Ga₂PdSc (Cmcm) / DFT (r2SCAN) / reflectance at 450 nm: 49 % / reflectance at 550 nm: 51 % / reflectance at 633 nm: 54 % / reflectance at 650 nm: 54 %
GeHoI₂Y (P3m1) / r²SCAN+rVV10 shifted to the HSE06 gap / long-wavelength index of refraction: 3.29 / clamped-ion dielectric permittivity ε(∞): 10.8 / real part of the complex refractive index at 589 nm: 2.75 / birefringence Δn at long wavelengths: 0.751 / 589 nm birefringence: 0.579 / photon energy at which the direct absorption coefficient reaches 1 μm⁻¹: 0.96 eV
C₁₀H₂₀Cl₂CuN₄O₁₀ (P1̄) / r²SCAN+rVV10 / N 2p PDOS per atom integrated over occupied states: 3.5 / occupied N 2p band center relative to the valence band maximum: -5.29 eV / H 1s PDOS per atom integrated over occupied states: 0.5 / occupied H 1s band center relative to the valence band maximum: -6.16 eV / Cu 3d PDOS per atom integrated over occupied states: 9.3 / occupied Cu 3d band center relative to the valence band maximum: -2.04 eV
InMgPtRh (F4̄3m) / DFT (r2SCAN) / ε2 at 0.5 eV excluding the intraband (Drude) term: 39 / ε2 at 0.75 eV excluding the intraband (Drude) term: 26 / ε2 at 1 eV excluding the intraband (Drude) term: 21 / ε2 at 1.25 eV excluding the intraband (Drude) term: 19 / ε2 at 1.5 eV excluding the intraband (Drude) term: 17 / ε2 at 2 eV excluding the intraband (Drude) term: 13
F₆KNb (Fm3̄m) / DFT (r2SCAN) / enthalpy of formation: -3.40 eV atom⁻¹
P₂Ra₂S₆ (P2₁/c) / r²SCAN+rVV10 / electron effective mass mn* (density of states): 2.4 m0 / NC (300 K): 9.3e+19 per cm³ / E_CB2 − E_CB1: 0.00 eV / hole mass: 2.1 m0 / density-of-states mass md* for holes: 3.4 m0 / effective valence band density of states (300 K): 1.6e+20 per cm³
Zr3NbMo4N8 (Pm), (011) surface / DFT (r2SCAN) / surface energy γ: 2.01 J/m^2
Sc5Rh4Si10 (P4/mbm), (100) surface, ending in half a plane of ScSi2 over Rh, Si, Sc, Si, Si, Sc, Si, Rh, Rh, Si, Sc, Si, Si, Sc, Si, Rh, ScSi2 and Rh / DFT (r2SCAN) / work function φ: 4.18 eV
CoLi₃MnNiO₆ (C2) / MS2 / enthalpy of formation: -1.88 eV atom⁻¹
AlF₆Ir (R3̄) / DFT (r2SCAN) / Debye characteristic temperature from elastic data: 390.7 K
In₂Ir₃Nb (P4/mmm) / DFT (r2SCAN) / reflectance at 450 nm: 50 % / reflectance at 550 nm: 56 % / reflectance at 633 nm: 55 % / reflectance at 650 nm: 56 %
Ag2Te4O11 (P-1), holes / r²SCAN + spin-orbit coupling (remark: The holes are so heavy that they may hop rather than move in bands, which the calculation assumes) / thermoelectric power at 900 K and a carrier density of 1e+18 cm⁻³: 808 μV K⁻¹ / thermoelectric power at 900 K and a carrier density of 1e+19 cm⁻³: 611 μV K⁻¹ / thermoelectric power at 900 K and a carrier density of 1e+20 cm⁻³: 413 μV K⁻¹ / thermoelectric power at 900 K and a carrier density of 1e+21 cm⁻³: 213 μV K⁻¹